DFT results

formula; symmetry; method; result
BaRuO3; P63/mmc; r2SCAN; net magnetic moment 0.33 μB/formula unit
LiBa2LuSi2; P-4m2; r2SCAN; total spin moment 0.00 μB per formula unit
RbMnPuS3; Cmcm; r2SCAN+rVV10; total spin moment per formula unit 0.00 μB
Cs7LiGe8; Pa-3; r2SCAN; net moment per formula unit 0.00 μB